Computed values

formula & space group & method & magnetic moment [μB/formula unit] \\
\hline
CaMnBeP$_2$ & #129 & r2SCAN & 0.00 \\